compound  space group  functional  result
C12H12CoS  C2  r2SCAN+rVV10  46 component of the elastic stiffness tensor in Voigt notation -0.3 GPa
Cr2As  No. 189  r²SCAN  11 component of the elastic stiffness tensor in Voigt notation 189 GPa; 12 component of the elastic stiffness tensor in Voigt notation 65.4 GPa; 13 component of the elastic stiffness tensor in Voigt notation 43.0 GPa; 33 component of the elastic stiffness tensor in Voigt notation 148 GPa; 44 component of the elastic stiffness tensor in Voigt notation 41.0 GPa
vanadia (V2O5)  No. 14  r2SCAN+rVV10  44 component of the elastic stiffness tensor in Voigt notation 32.1 GPa; 55 component of the elastic stiffness tensor in Voigt notation 32.6 GPa; 66 component of the elastic stiffness tensor in Voigt notation 45.2 GPa; 15 component of the elastic stiffness tensor in Voigt notation -5.6 GPa; 25 component of the elastic stiffness tensor in Voigt notation 1.7 GPa; 35 component of the elastic stiffness tensor in Voigt notation 13.8 GPa
Li2FeSiO4  Pmn21  r2SCAN+U and HSE06  11 component of the elastic stiffness tensor in Voigt notation 245 GPa; 12 component of the elastic stiffness tensor in Voigt notation 75.7 GPa; 13 component of the elastic stiffness tensor in Voigt notation 73.4 GPa; 22 component of the elastic stiffness tensor in Voigt notation 142 GPa; 23 component of the elastic stiffness tensor in Voigt notation 47.5 GPa; 33 component of the elastic stiffness tensor in Voigt notation 147 GPa
Nb4Mn5Al  No. 123  r²SCAN  11 component of the elastic stiffness tensor in Voigt notation 311 GPa; 12 component of the elastic stiffness tensor in Voigt notation 110 GPa; 13 component of the elastic stiffness tensor in Voigt notation 118 GPa; 33 component of the elastic stiffness tensor in Voigt notation 241 GPa; 44 component of the elastic stiffness tensor in Voigt notation 84.6 GPa; 66 component of the elastic stiffness tensor in Voigt notation 79.4 GPa
TaNb14Rh  No. 123  r²SCAN  11 component of the elastic stiffness tensor in Voigt notation 284 GPa; 12 component of the elastic stiffness tensor in Voigt notation 136 GPa; 13 component of the elastic stiffness tensor in Voigt notation 135 GPa; 33 component of the elastic stiffness tensor in Voigt notation 286 GPa; 44 component of the elastic stiffness tensor in Voigt notation 36.5 GPa; 66 component of the elastic stiffness tensor in Voigt notation 36.0 GPa
LiDyO2  No. 62  r²SCAN  44 component of the elastic stiffness tensor in Voigt notation 55.3 GPa; 55 component of the elastic stiffness tensor in Voigt notation 78.3 GPa; 66 component of the elastic stiffness tensor in Voigt notation 50.5 GPa
EuAg  No. 62  r²SCAN  44 component of the elastic stiffness tensor in Voigt notation 19.6 GPa; 55 component of the elastic stiffness tensor in Voigt notation 13.9 GPa; 66 component of the elastic stiffness tensor in Voigt notation 22.3 GPa
LaZnGa  No. 186  r²SCAN  11 component of the elastic stiffness tensor in Voigt notation 131 GPa; 12 component of the elastic stiffness tensor in Voigt notation 44.5 GPa; 13 component of the elastic stiffness tensor in Voigt notation 43.9 GPa; 33 component of the elastic stiffness tensor in Voigt notation 80.6 GPa; 44 component of the elastic stiffness tensor in Voigt notation 57.2 GPa
La7Y2  No. 162  r²SCAN  11 component of the elastic stiffness tensor in Voigt notation 50.9 GPa; 12 component of the elastic stiffness tensor in Voigt notation 15.8 GPa; 13 component of the elastic stiffness tensor in Voigt notation 5.9 GPa; 33 component of the elastic stiffness tensor in Voigt notation 61.8 GPa; 44 component of the elastic stiffness tensor in Voigt notation 16.5 GPa; 15 component of the elastic stiffness tensor in Voigt notation 6.6 GPa
MgTi8O16  No. 1  r2SCAN+U  24 component of the elastic stiffness tensor in Voigt notation -19.2 GPa; 25 component of the elastic stiffness tensor in Voigt notation -23.1 GPa; 26 component of the elastic stiffness tensor in Voigt notation -26.0 GPa; 34 component of the elastic stiffness tensor in Voigt notation -17.7 GPa; 35 component of the elastic stiffness tensor in Voigt notation -16.5 GPa; 36 component of the elastic stiffness tensor in Voigt notation -21.4 GPa
ZnSn2O5  No. 63  r²SCAN  44 component of the elastic stiffness tensor in Voigt notation 47.7 GPa; 55 component of the elastic stiffness tensor in Voigt notation 67.5 GPa; 66 component of the elastic stiffness tensor in Voigt notation 35.7 GPa
Sc4Ir2In5  No. 10  r²SCAN  11 component of the elastic stiffness tensor in Voigt notation 142 GPa; 12 component of the elastic stiffness tensor in Voigt notation 46.9 GPa; 13 component of the elastic stiffness tensor in Voigt notation 56.5 GPa; 22 component of the elastic stiffness tensor in Voigt notation 115 GPa; 23 component of the elastic stiffness tensor in Voigt notation 60.9 GPa; 33 component of the elastic stiffness tensor in Voigt notation 150 GPa
Sr3Ca4Sn4  No. 71  r²SCAN  11 component of the elastic stiffness tensor in Voigt notation 68.2 GPa; 12 component of the elastic stiffness tensor in Voigt notation 26.1 GPa; 13 component of the elastic stiffness tensor in Voigt notation 11.0 GPa; 22 component of the elastic stiffness tensor in Voigt notation 40.5 GPa; 23 component of the elastic stiffness tensor in Voigt notation 19.3 GPa; 33 component of the elastic stiffness tensor in Voigt notation 71.3 GPa
ZnBeSe2  Pna21  r²SCAN  11 component of the elastic stiffness tensor in Voigt notation 128 GPa; 12 component of the elastic stiffness tensor in Voigt notation 48.8 GPa; 13 component of the elastic stiffness tensor in Voigt notation 33.5 GPa; 22 component of the elastic stiffness tensor in Voigt notation 131 GPa; 23 component of the elastic stiffness tensor in Voigt notation 35.0 GPa; 33 component of the elastic stiffness tensor in Voigt notation 153 GPa
AgMn2S4  P2/m  r²SCAN  46 component of the elastic stiffness tensor in Voigt notation 3.2 GPa
Sr2LaTaO6  No. 14  r²SCAN  46 component of the elastic stiffness tensor in Voigt notation 9.3 GPa
stannic pyrophosphate (SnP2O7)  No. 14  r²SCAN  11 component of the elastic stiffness tensor in Voigt notation 55.9 GPa; 12 component of the elastic stiffness tensor in Voigt notation 23.2 GPa; 13 component of the elastic stiffness tensor in Voigt notation 21.8 GPa; 22 component of the elastic stiffness tensor in Voigt notation 126 GPa; 23 component of the elastic stiffness tensor in Voigt notation 33.7 GPa; 33 component of the elastic stiffness tensor in Voigt notation 105 GPa
Ba2Zn3Si4  No. 12  r²SCAN  11 component of the elastic stiffness tensor in Voigt notation 136 GPa; 12 component of the elastic stiffness tensor in Voigt notation 32.5 GPa; 13 component of the elastic stiffness tensor in Voigt notation 23.5 GPa; 22 component of the elastic stiffness tensor in Voigt notation 102 GPa; 23 component of the elastic stiffness tensor in Voigt notation 36.9 GPa; 33 component of the elastic stiffness tensor in Voigt notation 131 GPa
La6C2O3N  C2/m  r²SCAN  44 component of the elastic stiffness tensor in Voigt notation 64.1 GPa; 55 component of the elastic stiffness tensor in Voigt notation 64.0 GPa; 66 component of the elastic stiffness tensor in Voigt notation 66.0 GPa; 15 component of the elastic stiffness tensor in Voigt notation -4.2 GPa; 25 component of the elastic stiffness tensor in Voigt notation 4.0 GPa; 35 component of the elastic stiffness tensor in Voigt notation 0.2 GPa
BaYCuSe3  No. 63  r2SCAN+rVV10  11 component of the elastic stiffness tensor in Voigt notation 111 GPa; 12 component of the elastic stiffness tensor in Voigt notation 37.2 GPa; 13 component of the elastic stiffness tensor in Voigt notation 22.1 GPa; 22 component of the elastic stiffness tensor in Voigt notation 76.6 GPa; 23 component of the elastic stiffness tensor in Voigt notation 32.5 GPa; 33 component of the elastic stiffness tensor in Voigt notation 111 GPa
MgZrRhZn  No. 216  r²SCAN  11 component of the elastic stiffness tensor in Voigt notation 161 GPa; 12 component of the elastic stiffness tensor in Voigt notation 104 GPa; 44 component of the elastic stiffness tensor in Voigt notation 60.2 GPa
LaTeO4F  No. 12  r²SCAN  11 component of the elastic stiffness tensor in Voigt notation 67.2 GPa; 12 component of the elastic stiffness tensor in Voigt notation 17.2 GPa; 13 component of the elastic stiffness tensor in Voigt notation 39.0 GPa; 22 component of the elastic stiffness tensor in Voigt notation 124 GPa; 23 component of the elastic stiffness tensor in Voigt notation 21.7 GPa; 33 component of the elastic stiffness tensor in Voigt notation 102 GPa
BiMn3(BO3)4  No. 5  r2SCAN+U  46 component of the elastic stiffness tensor in Voigt notation -5.9 GPa